{"compound": "monoclinic ordered In0.4Al0.6As", "space_group": "C2", "method": "r2SCANh, of the electrons alone, at long wavelengths", "refractive index anisotropy (Δn)": 0.025, "refr. index": 2.997}